According to r²SCAN, ZrSn (Pnma, No. 62) has a ΔEf of -0.5 eV atom⁻¹.
At the r2SCAN+rVV10 level, Li2C2O2N8·4H2O (P-1, No. 2) shows a me* at 3° from a of 2.4 mₑ, an electron m* at 25° relative to [110] of 8.2 mₑ and an electron effective mass at 9° from c* of 30 mₑ.
According to r2SCAN+rVV10, Cu2HgSnTeSe3 (Cm, No. 8) has a ΔEf of -0.3 eV atom⁻¹.
At the LDA level, a neutral interstitial C atom in Ba4Ag3Cu (Pmm2, No. 25) (cell size N_atoms = 32) shows a mean density of states in a window of roughly ±0.4 eV centred on EF of 0.653 states/eV per atom.
According to LAK, Ba2CrVSO5 (I4mm, No. 107) (in the Ba2CrNbSO5 lattice) has a net spin moment of 0.3 μ_B/atom.
According to GGA-PBEsol, Zn3CuSe4 (P-43m, No. 215) has a polycrystalline longitudinal sound velocity of 4.149 km s⁻¹, a S-wave velocity of the polycrystalline material of 1.941 km s⁻¹ and an elastic Debye temperature θD of 233.1 K.
At the HSE06 level, SrNi3(CO3)4 (R32, No. 155) shows a largest unsigned sphere-projected magnetic moment among nickel sites of 1.74 μ_B.
According to r²SCAN, SrCuCrSe3 (Cmcm, No. 63) has an atomic volume of 21 A^3/atom.